First-principles data

With r²SCAN, we obtain for FeGa2Te4 [P-42m] (-2.4% uniaxial strain along [001]) (remark: not the ground state) a net spin moment of 0.57 μB per atom.
With r2SCAN+D3(BJ)-ATM+SOC, we obtain for ordered Cd$_{0.625}$Hg$_{0.375}$S [P3m1] (-2% biaxial strain in the (0001) plane) a computed VBM–CBM gap of 0.62 eV.
Calculations on Zn2In2S5 [R3m] (at 300 K) with r2SCAN+rVV10 yield a phonon frequency at which cumulative κ$_{lat}$ reaches 50% of the total of 45 1/cm and a phonon frequency at which cumulative κ$_{lat}$ reaches 90% of the total of 104 1/cm.
Calculations on ScYSr$_2$S$_4$ [P2/m] with r²SCAN yield a real part of the dielectric constant at a wavelength of 633 nm of -0.78 and an optical dielectric constant (imaginary part, 633 nm) of 1.9.